Computed values

| Formula | Space group | System | Theory | Remark | Result |
|---|---|---|---|---|---|
| La3Mn2N5 | Immm, no. 71 | - | DFT (r2SCAN) | - | formation energy relative to the convex hull 36 meV per atom; cohesive energy 5.41 eV per atom; DOS at the Fermi level 0.18 per eV per atom; bare electronic specific heat coefficient γ 4.2 mJ/(mol K²); volumetric mass density 6.78 g/cm³ |
| amorphous Ge19As17Se64 | - | - | r2SCAN+rVV10 | a learned potential made the glass | lattice vibrational entropy at room temperature 4.88 k_B per atom; ZPVE 27.9 meV per atom |
| NaCl-type PSc | - | - | DFT (r2SCAN) | - | average linear thermal expansion coefficient at room temperature 9.273 10⁻⁶/K; Gruneisen gamma at room temperature 1.460; heat capacity at room temperature under constant pressure 44.60 J/(mol K); S_298.15 46.22 J/(mol K) |
| Fe2ZnSi | P4/mmm | +1.5% uniaxial strain along [001] | PBEsol+DMFT | - | Sommerfeld coefficient 27.796 mJ/(mol K²) |
| Te4V | P4/mcc, no. 124 | (100)-oriented surface, d_slab = 6.4 Å | PBEsol+DMFT | - | Sommerfeld coefficient 13.810 mJ/(mol K²) |
| AgAl2CuSe4 | I-4, no. 82 | - | PET-OMAD-S (machine-learned potential) | - | average linear thermal expansion coefficient at room temperature 5.561 10⁻⁶/K; Gruneisen gamma at room temperature 0.636; heat capacity at room temperature under constant pressure 185.44 J/(mol K); S_298.15 290.56 J/(mol K) |
| K4Np3O12Tl | Im-3m, no. 229 | - | DFT (r2SCAN) | - | formation energy relative to the convex hull 23 meV per atom; cohesive energy 5.23 eV per atom; DOS at the Fermi level 0.03 per eV per atom; bare electronic specific heat coefficient γ 1.2 mJ/(mol K²); volumetric mass density 6.60 g/cm³; formation energy with SOC -2.627 eV per atom |
| Cu4RhSc | F-43m, no. 216 | - | DFT (r2SCAN) | - | formation energy relative to the convex hull 74 meV per atom; cohesive energy 4.46 eV per atom; DOS at the Fermi level 0.61 per eV per atom; bare electronic specific heat coefficient γ 8.64 mJ/(mol K²); volumetric mass density 8.43 g/cm³ |
| PdAu6Zn2 | C2/m | - | DFT (r2SCAN) | - | formation energy relative to the convex hull 88 meV per atom; cohesive energy 3.18 eV per atom; DOS at the Fermi level 0.30 per eV per atom; bare electronic specific heat coefficient γ 6.30 mJ/(mol K²); volumetric mass density 15.65 g/cm³; formation energy with SOC -0.122 eV per atom |
| Mo3Sc4 | Cmme, no. 67 | - | DFT (r2SCAN) | - | formation energy relative to the convex hull 99 meV per atom; cohesive energy 4.62 eV per atom; DOS at the Fermi level 0.81 per eV per atom; bare electronic specific heat coefficient γ 13.37 mJ/(mol K²); volumetric mass density 5.49 g/cm³ |
| Nb3O24P6Sc | R3, no. 146 | - | DFT (r2SCAN) | - | Cv(50 K) 82 J/(mol K); Cv(100 K) 214 J/(mol K); Cv(200 K) 418 J/(mol K); Cv(298 K) 544 J/(mol K); Cv(600 K) 728 J/(mol K); Cv(1000 K) 799 J/(mol K) |
| amorphous W77Zr13B10 | - | - | DFT (r2SCAN) | a learned potential made the glass | lattice vibrational entropy at room temperature 4.20 k_B per atom; ZPVE 33.0 meV per atom |
| Sc2FeC2 | C2/m | - | PBEsol+DMFT | - | Sommerfeld coefficient 21.900 mJ/(mol K²) |
| Sr3Ga2O6 | I4/mmm | - | DFT-PBEsol | - | frequency of the lowest Γ-point optical mode (negative values denote imaginary frequencies) 84.53 cm-1; average electronic part of the relative permittivity 4.203; average linear thermal expansion coefficient at room temperature 13.37 10⁻⁶/K; Gruneisen gamma at room temperature 1.900; heat capacity at room temperature under constant pressure 236.1 J/(mol K); S_298.15 266.0 J/(mol K) |
| Ni8PdPt | P4/m, no. 83 | - | PBEsol+DMFT | - | Sommerfeld coefficient 173.1 mJ/(mol K²) |
| Ag4AlZn8 | Pmm2, no. 25 | - | DFT (r2SCAN) | - | formation energy relative to the convex hull 54 meV per atom; cohesive energy 2.06 eV per atom; DOS at the Fermi level 0.23 per eV per atom; bare electronic specific heat coefficient γ 7.2 mJ/(mol K²); volumetric mass density 7.96 g/cm³ |